tetragonal lanthanum carbide by r²SCAN0 => unit-cell volume (Z = 2) 102.2 Å³
TaNbW$_2$S$_8$ in Pm by PET-OMAD-S (machine-learned potential) => conventional cell volume 213.3 Å³, number of formula units Z 1
Ta$_3$Rh in Cmcm by DFT-r2SCAN => conventional cell volume (Z = 4) 268.0 Å³, volume per atom 16.75 Å³
PtCo3Ti2Si2 in Pm by DFT-r2SCAN => unit cell volume (Z = 1) 102.3 Å³
L12 PtFe$_3$ in Pm-3m by CHGNet 0.3.0 (machine-learned potential) => cell volume V (Z = 1) 52.00 Å³
HgS (mercuric sulfide) in R3m by DFT-r2SCAN => conventional cell volume (hexagonal axes, 30 atoms) 785.6 Å³
Ba2RhIrN2 in C2/m by r²SCAN+rVV10 => cell volume (36 atoms) 803.2 Å³
GeScGaTe$_4$ in I-4 by PET-MAD-S 1.6 (machine-learned potential) => cell volume V 493.6 Å³, number of atoms in the cell 14